Computed values

compound; symmetry; functional; result
ScMgZrIn; Pmmm; r2SCAN; "electrons per atom (filled shells, Sc 3d) 1.9; band centre from the Fermi level (filled shells, Sc 3d) -1.37 eV; electrons per atom (filled shells, Zr 4d) 3.3; band centre from the Fermi level (filled shells, Zr 4d) -1.45 eV; electrons per atom (filled shells, In 5s) 1.3; band centre from the Fermi level (filled shells, In 5s) -6.02 eV"
HfV4S8; P63/mmc; r2SCAN; "electrons per atom (filled shells, Hf 5d) 2.6; electrons per atom (filled shells, V 3d) 3.9; band centre from the valence band top (filled shells, V 3d) -2.38 eV; electrons per atom (filled shells, S 3p) 4.5; band centre from the valence band top (filled shells, S 3p) -4.02 eV"
Hf4NS5; C2/m; r2SCAN; "electrons per atom (filled shells, Hf 5d) 2.5; band centre from the Fermi level (filled shells, Hf 5d) -3.78 eV; electrons per atom (filled shells, N 2p) 4.1; band centre from the Fermi level (filled shells, N 2p) -5.66 eV; electrons per atom (filled shells, S 3p) 4.5; band centre from the Fermi level (filled shells, S 3p) -3.93 eV"
Sr8InGa2; Imm2; r2SCAN; "electrons per atom (filled shells, In 5s) 1.6; band centre from the Fermi level (filled shells, In 5s) -5.17 eV; electrons per atom (filled shells, In 5p) 3.9; band centre from the Fermi level (filled shells, In 5p) -0.99 eV; electrons per atom (filled shells, Ga 4s) 1.7; band centre from the Fermi level (filled shells, Ga 4s) -5.52 eV"
YAg2IO6; R-3; r2SCAN; "electrons per atom (filled shells, O 2p) 5.0; band centre from the valence band top (filled shells, O 2p) -3.11 eV"
KAgS2O7; P-1; r2SCAN; "electrons per atom (filled shells, K 3p) 6.0; band centre from the valence band top (filled shells, K 3p) -11.87 eV; electrons per atom (filled shells, Ag 4d) 9.9; band centre from the valence band top (filled shells, Ag 4d) -1.05 eV; electrons per atom (filled shells, S 3p) 1.2; band centre from the valence band top (filled shells, S 3p) -6.85 eV"
Cd2SiAs4; Pnma; r2SCAN; "electrons per atom (filled shells, Cd 4d) 10; band centre from the valence band top (filled shells, Cd 4d) -9.15 eV; electrons per atom (filled shells, Si 3p) 2.5; electrons per atom (filled shells, As 4s) 1.7; band centre from the valence band top (filled shells, As 4s) -11.15 eV; electrons per atom (filled shells, As 4p) 3.8"
SnP4O11; Cmce; r2SCAN; "electrons per atom (filled shells, Sn 5s) 1.8; band centre from the valence band top (filled shells, Sn 5s) -2.49 eV; electrons per atom (filled shells, Sn 5p) 0.9; band centre from the valence band top (filled shells, Sn 5p) -4.48 eV; electrons per atom (filled shells, P 3p) 1.1; band centre from the valence band top (filled shells, P 3p) -6.75 eV"